DFT results

Calculations on rhodium platinum boride (RhPtB) [Fdd2, No. 43] with DFT (r2SCAN) yield a theoretical density of 13.97 g/cc, a signed distance to the hull of all other phases (positive above) of -37 meV atom⁻¹, an E_coh of 6.11 eV per atom and a DOS at the Fermi level of 0.46 per eV per atom.
With DFT-PBEsol, we obtain for calcium mercury iron oxide (Ca₄Hg₃Fe₂O₁₀) [R-3m, No. 166] a theoretical density of 6.01 g/cc.
Calculations on cobalt hydride (Co₆H) [P-31m, No. 162] with DFT (r2SCAN) yield a theoretical density of 8.94 g/cc, an E_coh of 4.34 eV per atom and a DOS at the Fermi level of 0.64 per eV per atom.
Calculations on sodium manganese gold phosphide (NaMn₂AuP₂) [I4mm, No. 107] with r2SCAN+rVV10 yield a theoretical density of 5.42 g/cc, a signed distance to the hull of all other phases (positive above) of 17 meV atom⁻¹ and an E_coh of 3.70 eV per atom.
With r2SCAN+U, we obtain for CsNiF4 [P4/mbm] a theoretical density of 4.70 g/cc.
Calculations on sodium tin oxide (Na₂SnO₃) [C2/m, No. 12] with r2SCAN+rVV10 yield a theoretical density of 4.97 g/cc, a signed distance to the hull of all other phases (positive above) of -118 meV atom⁻¹ and an E_coh of 4.36 eV per atom.
With DFT (r2SCAN), we obtain for manganese indium gallium sulfide (MnInGaS₄) [P3m1, No. 156] a theoretical density of 3.94 g/cc, a signed distance to the hull of all other phases (positive above) of 89 meV atom⁻¹, an E_coh of 3.71 eV per atom and a DOS at the Fermi level of 0.14 per eV per atom.
Calculations on strontium titanium nitride (SrTiN₂) [R-3m, No. 166] with DFT (r2SCAN) yield a theoretical density of 5.33 g/cc.
Calculations on GaIn₂PS₂ [P3m1, No. 156] with r2SCAN+rVV10 yield a theoretical density of 4.50 g/cc, a signed distance to the hull of all other phases (positive above) of 46 meV atom⁻¹ and an E_coh of 3.60 eV per atom.
Calculations on copper oxide (Cu₇O₄) [R-3m, No. 166] with DFT (r2SCAN) yield a theoretical density of 5.75 g/cc, an E_coh of 3.98 eV per atom and a DOS at the Fermi level of 0.558 per eV per atom.
Calculations on beta-AlLi [Fd-3m, No. 227] (ε_[110] = +1%, uniaxial) with DFT-PBEsol yield a theoretical density of 1.777 g/cc, a mean nearest-neighbor separation of 2.734 Å, a shortest Al nearest-neighbour distance of 2.735 Å, a longest Al bond length in the first coordination shell of 2.747 Å and a mean lateral strain ε_lat of -0.252 %. Experiment gives unstrained AlLi (δ, cubic, Fd-3m) a density of 1.725 g/cm³.
Calculations on sodium mercury arsenide (Na₄HgAs₂) [P6₃/mmc, No. 194] with r2SCAN+rVV10 yield a theoretical density of 3.79 g/cc, a signed distance to the hull of all other phases (positive above) of 10 meV atom⁻¹ and an E_coh of 2.11 eV per atom.